With DFT (PBEsol), we obtain for Nb2VSe4 (C2/m) a current-weighted electron mean free path at room temperature of 1.7 nm and a magnitude of the current spin polarization of 0.0 %. With DFT (PBEsol), we obtain for orthorhombic LaMnSi₂ (lanthanum manganese silicide) (Cmcm) a current-weighted electron mean free path at room temperature of 1.4 nm and a magnitude of the current spin polarization of 0.0 %.